DFT results

We ran DFT (r2SCAN) on L21 GaCu2Sc and found that its electronic density of states at the Fermi level N(EF) is 0.32 per eV per atom. In the lab, unstrained Au (Fm-3m) shows a band gap of 0 eV (a metal, no gap). When Au (space group Fm-3m) (+1.5% biaxial strain in the (111) plane, other dimensions held) is calculated with MVS, the theoretical band gap is 0.0 eV. When ScRbS2 (space group R-3m) (for T = 600 K) is calculated with DFT (r2SCAN), the grain-interior phonon thermal conductivity parallel to a at 100 nm grain size is 2.1 W/(m K), the single-grain lattice thermal conductivity κl (b axis, 100 nm grain) is 2.1 W/(m K) and the lattice thermal conductivity κL of an individual 100 nm crystallite along the c axis is 1.1 W/(m K). When the Mössbauer hyperfine parameters of 121Sb in GaTi10Sb5 (space group I422) is calculated with DFT (r2SCAN), the ⟨δ⟩ relative to InSb is 2.30 mm/s. We ran r2SCAN+U on BaLaCuRuO6 (space group I-4) and found that its ΔE_hull is 31 meV per atom and its density ρ is 7.02 g/cm3. When RbHgF2Br (space group P21/m) is calculated with DFT (PBEsol), the shear modulus (VRH average) is 5.16 GPa, the polycrystalline Young's modulus (Hill) is 13.13 GPa, the Poisson's ratio νH in the Hill approximation is 0.272, the polycrystalline longitudinal sound velocity is 1.779 km s⁻¹ and the transverse acoustic velocity vT in polycrystalline form is 0.996 km s⁻¹. We ran DFT (PBEsol) on ZnRh2Ba (space group R3m) (remark: without LO-TO splitting) and found that its maximum zone-center phonon frequency (no LO-TO splitting) is 219 cm^-1. When Sr2ErRuO6 (space group P21/c) (at 300 K) is calculated with DFT (r2SCAN), the 100 × F_cubic/F_harmonic at classical thermal displacements is 15, the % of heat-carrying phonon scattering from 4ph processes is 10 and the coherences' conductivity κC as a percentage of total lattice thermal conductivity is 12. We ran DFT (r2SCAN) on Au3Ag2Mg2 (space group C2/m) and found that its elastic tensor component C11 is 151 GPa, its elastic tensor component C12 is 92.1 GPa, its elastic tensor component C13 is 74.2 GPa, its elastic tensor component C22 is 122 GPa, its elastic tensor component C23 is 82.7 GPa and its elastic tensor component C33 is 149 GPa. We ran r2SCAN shifted to the HSE06 gap on MnCaGe (space group P4/nmm) and found that its theoretical offset of the absorption onset above the band gap is 0.09 eV, its direct absorption edge (α = 10 μm⁻¹) is 1.32 eV, its direct-transition absorption coefficient α(589 nm) is 35 per μm and its maximum theoretical PV efficiency for a 0.5-micrometer-thick absorber (direct absorption only) is 16.3 %. We ran DFT (r2SCAN) on GaZn2Sc6 (space group Immm) and found that its L* value is 78, its color coordinate a* is 0.00, its CIELAB yellow-blue coordinate b* is 5 and its C* value in CIELAB color space is 5. When MoTa4C4 (space group I4/m) is calculated with DFT (r2SCAN), the E_form is -0.6 eV atom⁻¹. We ran DFT (r2SCAN) on Al5CoFe4 (space group P4/mmm) and found that its bulk modulus is 144 GPa. When conduction electrons in magnesium sesquicarbide (Mg2C3) (space group C2/m) is calculated with HSE06+SOC, the S at carrier concentration 1e+18 cm⁻³ and T = 600 K is -571 uV/K, the S at carrier concentration 1e+19 cm⁻³ and T = 600 K is -376 uV/K, the S at carrier concentration 1e+20 cm⁻³ and T = 600 K is -208 uV/K and the S at carrier concentration 1e+21 cm⁻³ and T = 600 K is -83 uV/K. We ran r2SCAN+U on Li4NiMn3P4O16 (space group Pm) and found that its electron effective mass is 9.20 m₀. We ran r2SCAN+rVV10 on the (001) ZrP2S8 surface (space group P-4n2) (terminated by a half layer of S, with P beneath, from the bulk band edges) and found that its conduction band minimum below the vacuum level is 4.5 eV.